DFT results

With DFT-r2SCAN, we obtain for SrLaIn in P63/mmc, hexagonal a N_4d(EF) of Sr in states/(eV·Sr atom) of 0.088, a N_5d(EF) of La in states/(eV·La atom) of 0.17, a N_4f(EF) of La in states/(eV·La atom) of 0.015, a N_5s(EF) of In in states/(eV·In atom) of 0.003 and a N_5p(EF) of In in states/(eV·In atom) of 0.057.

Calculations on NaBiCd2Cl8 in P2/m with r²SCAN+rVV10 yield a principal EFG component Vzz at the Na site of -0.145 ×10²¹ V/m², an asymmetry parameter of the electric field gradient at Na of 0.06, an unsigned quadrupole coupling constant (QCC) of Na of 0.366 MHz, a maximum sodium nuclear quadrupole resonance (NQR) frequency of 0.183 MHz, a principal EFG component Vzz at the Bi site of 14.7 ×10²¹ V/m² and an asymmetry parameter of the electric field gradient at Bi of 0.18.